Simulation summary

With DFT-HSE06, we obtain for Na2CsH2F(010) surface (space group Immm, #71) (thickness t = 11.5 Å) a surface energy per unit area of 0.21 J/m2.

Calculations on V3O2Te4(201) surface (space group C2/m, #12) with DFT-r2SCAN yield a surface energy per unit area of 0.83 J/m2.

With SevenNet-0 (machine-learned potential), we obtain for CdTe(110) surface (space group Pnma, #62) (thickness t = 7.9 Å) a surface energy per unit area of 0.18 J/m2.

With r²SCAN+rVV10, we obtain for Ga4CdSb4S(20-25) surface (space group R3m, #160) a surface energy per unit area of 0.73 J/m2.

With DFT-r2SCAN, we obtain for WSrO4(010) surface (space group P2/c, #13) (thickness t = 17.3 Å) (remark: doubtful: it includes the strain energy of another functional's geometry) a surface energy per unit area of 0.54 J/m2.

With r²SCAN+rVV10, we obtain for AgGe2P3(100) surface (space group Cmc2_1, #36) a surface energy per unit area of 0.76 J/m2.

Calculations on ScMgCeN3(101) surface (space group Imm2, #44) with DFT-r2SCAN (remark: may be polar) yield a surface energy per unit area of 1.33 J/m2.

With PET-MAD-S 1.6 (machine-learned potential), we obtain for the (100) surface of HfTa2Ge2 (space group P4/mbm) (10.4 Å film) a surface energy per unit area of 2.35 J/m2.

Calculations on the (10-10) surface of Ag3ZnAl6 (space group P-3m1) (10.2 Å film) with HSE03 (remark: doubtful: it includes the strain energy of another functional's geometry) yield a surface energy per unit area of 0.83 J/m2.

Calculations on Ruddlesden-Popper SnBa2O4(001) surface (O-terminated, with Ba beneath) with DFT-r2SCAN yield a surface energy per unit area of 0.55 J/m2.

Calculations on Sc2BC2(101) surface (space group I4/mmm, #139) (Sc-terminated, with C beneath) with DFT-r2SCAN yield a surface energy per unit area of 2.41 J/m2.

With DFT-PBEsol, we obtain for RhLaCa2(110) surface (space group Cmcm, #63) (thickness t = 3.7 Å) a surface energy per unit area of 0.83 J/m2.

Calculations on BaCs12I14(10-11) surface (space group R-3, #148) with DFT-r2SCAN yield a surface energy per unit area of 0.14 J/m2.

With DFT-r2SCAN, we obtain for MgNa2SiO4(010) surface (space group Pc, #7) a surface energy per unit area of 0.89 J/m2.

With DFT-r2SCAN, we obtain for InAg2Gd(111) surface (space group Fm-3m, #225) (terminated by a half layer of In, with Ag beneath) a surface energy per unit area of 1.24 J/m2.

With DFT-r2SCAN, we obtain for NiAs-type NbS(0001) surface (terminated by a half layer of S, with Nb beneath) a surface energy per unit area of 1.23 J/m2.

Calculations on tetragonal TlS(301) surface (space group I4/mcm, #140) (S-terminated, with 2 Tl beneath) with r²SCAN+rVV10 yield a surface energy per unit area of 0.41 J/m2.

With r²SCAN+D4, we obtain for BiTbSe3(01-18) surface (space group R3m, #160) a surface energy per unit area of 0.51 J/m2.

Calculations on the (10-1) surface of Ca3Ni8ScO16 (space group Pm) with DFT-r2SCAN yield a surface energy per unit area of 1.35 J/m2.

With DFT-r2SCAN, we obtain for Ga5Os2Si(010) surface (space group Pnnm, #58) a surface energy per unit area of 1.15 J/m2.

With DFT-r2SCAN, we obtain for C14 Al2Hf(10-10) surface (Hf2Al-terminated, with 2 Al beneath) a surface energy per unit area of 1.84 J/m2.

Calculations on La5O2NS4(010) surface (space group C2/m, #12) (La5O2NS4-terminated, with La5O2NS4 beneath) with DFT-r2SCAN yield a surface energy per unit area of 0.95 J/m2.

Calculations on the (20-1) surface of Sc2Re2B2C (space group C2/m) with DFT-r2SCAN yield a surface energy per unit area of 2.21 J/m2.

With PET-MAD-S 1.6 (machine-learned potential), we obtain for NbTa2AsP2(010) surface (space group Amm2, #38) (thickness t = 10.0 Å) a surface energy per unit area of 2.57 J/m2.

Calculations on Al5Bi3O12(110) surface (space group Ia-3d, #230) with DFT-r2SCAN yield a surface energy per unit area of 1.35 J/m2.

Calculations on InRu2Lu3(132) surface (space group Cmcm, #63) with r²SCAN+rVV10 yield a surface energy per unit area of 1.67 J/m2.

With DFT-r2SCAN, we obtain for the (0001) surface of LiAu6Sn9 (space group P3m1) a surface energy per unit area of 0.40 J/m2.

With DFT-r2SCAN, we obtain for the (100) surface of PdAg2S (space group Cmcm) (ending in Ag over PdS) a surface energy per unit area of 0.85 J/m2.

Calculations on TaAlO4(100) surface (space group I4_1md, #109) with DFT-r2SCAN yield a surface energy per unit area of 1.07 J/m2.

Calculations on Heusler SnTiPd2(111) surface with DFT-PBEsol (remark: perhaps lowered by a distortion) yield a surface energy per unit area of 1.45 J/m2.

Calculations on CdHg2SeS2(010) surface (space group Cmc2_1, #36) with r²SCAN+rVV10 (remark: perhaps lowered by a distortion) yield a surface energy per unit area of 0.35 J/m2.

Calculations on the (001) surface of VO(PO4) (space group P4/n) (ending in O over 4 O) with r²SCAN+rVV10 yield a surface energy per unit area of 0.21 J/m2.